r²SCAN with hybrid band edges run on amorphous La₀.₇Ta₀.₃O₁.₅₄N₀.₁₇ in contact with GaN (remark: a learned potential made the glass) finished: VBO (GaN − La₀.₇Ta₀.₃O₁.₅₄N₀.₁₇) = 0.216 eV
r²SCAN with hybrid band edges run on amorphous Be₂Ta₂O₇ in contact with 4H-SiC (remark: a learned potential made the glass) finished: VBO (4H-SiC − Be₂Ta₂O₇) = 2.728 eV
r²SCAN with HSE06 band edges run on amorphous Al₂O₃ covered by crystalline RuTc, with 2 O/nm² at the interface (remark: a learned potential made the glass; doubtful) finished: hole injection barrier = 3.776 eV
r²SCAN with HSE06 band edges run on crystalline HfV on amorphous Al2O3 (remark: a learned potential made the glass; doubtful) finished: hole injection barrier = 4.637 eV
r²SCAN with HSE06 band edges run on Co₂P/ZnO(0001̄) contact (remark: this method failed its lab check) finished: hole injection barrier = 2.54 eV
r²SCAN with HSE06 band edges run on Sb on amorphous SiO2 (remark: a learned potential made the glass; doubtful) finished: hole injection barrier = 5.141 eV
r²SCAN with hybrid band edges run on amorphous Zr₀.₆Si₀.₄O₂ in contact with GaN (remark: a learned potential made the glass) finished: VBO (GaN − Zr₀.₆Si₀.₄O₂) = 1.50 eV
r²SCAN with HSE06 band edges run on amorphous Al₂O₃ covered by crystalline W₃HfC₄, with 4.5 O/nm² at the interface (remark: a learned potential made the glass; doubtful) finished: hole injection barrier = 4.022 eV
r²SCAN with HSE06 band edges run on amorphous ZrO₂ covered by CaV (remark: a learned potential made the glass; doubtful) finished: hole injection barrier = 4.38 eV
r²SCAN with HSE06 band edges run on crystalline Ti3MoN4 on amorphous Al2O3 (remark: a learned potential made the glass; doubtful) finished: hole injection barrier = 4.874 eV
r²SCAN with HSE06 band edges run on amorphous HfSiO₄ covered by crystalline NbYC₂ (remark: a learned potential made the glass; doubtful) finished: hole injection barrier = 4.784 eV
r²SCAN with HSE06 band edges run on amorphous ZrO₂ covered by CuNb (remark: a learned potential made the glass; doubtful) finished: hole injection barrier = 3.884 eV
r²SCAN with hybrid band edges run on amorphous Ba0.8Be0.2O1 on GaN (remark: a learned potential made the glass) finished: VBO (GaN − Ba₀.₈Be₀.₂O₁) = -0.133 eV
r²SCAN with HSE06 band edges run on amorphous HfO₂ covered by largely disordered LuTi (remark: a learned potential made the glass; doubtful) finished: hole injection barrier = 4.509 eV
r²SCAN with hybrid band edges run on amorphous ZrO2 on GaN (remark: a learned potential made the glass) finished: VBO (GaN − ZrO₂) = 1.15 eV [experiment: the interface of GaN with ZrO2: valence band offset = 1 eV (GaN's edge is the higher, film, ZrO2 by atomic layer deposition, XPS)]
r²SCAN with HSE06 band edges run on amorphous Al₂O₃ covered by crystalline HfNbC₂, with 7 O/nm² at the interface (remark: a learned potential made the glass; doubtful) finished: hole injection barrier = 4.216 eV
r²SCAN+rVV10 with HSE06 band edges run on Ti(112̄0)/ML PbI₂ junction (remark: the sheet didn't stay whole; this method failed a lab check: a barrier's change between two contacts, against spectra) finished: hole injection barrier = 1.235 eV
r²SCAN with HSE06 band edges run on amorphous SiO₂ covered by Tl₃Pt (remark: a learned potential made the glass; doubtful) finished: hole injection barrier = 5.50 eV
r²SCAN with hybrid band edges run on amorphous Y₀.₉B₀.₁O₁.₂₉N₀.₁₄ in contact with 4H-SiC (remark: a learned potential made the glass) finished: VBO (4H-SiC − Y₀.₉B₀.₁O₁.₂₉N₀.₁₄) = 1.576 eV
r²SCAN with HSE06 band edges run on amorphous Al₂O₃ covered by crystalline Ti₃MoN₄, with 7 O/nm² at the interface (remark: a learned potential made the glass; doubtful) finished: hole injection barrier = 2.518 eV
r²SCAN+rVV10 with HSE06 band edges run on fluorite-type NiSi₂(110)/rhombohedral BiAlO₃(112̄0) interface (remark: this method failed a lab check: a barrier's change between two metals on one substrate) finished: hole injection barrier = 3.09 eV
r²SCAN with hybrid band edges run on amorphous Si₀.₆Ba₀.₄O₁.₆ in contact with GaN (remark: a learned potential made the glass) finished: VBO (GaN − Si₀.₆Ba₀.₄O₁.₆) = 1.677 eV
r²SCAN with HSE06 band edges run on amorphous HfSiO₄ covered by MoNb (remark: a learned potential made the glass; doubtful) finished: hole injection barrier = 4.76 eV